Simulation summary

1. CrRu2ZnHg in Pmmn: PET-OMat-S (machine-learned potential) cell volume 309.8 Å³, number of formula units Z 4, volume per atom 15.49 Å³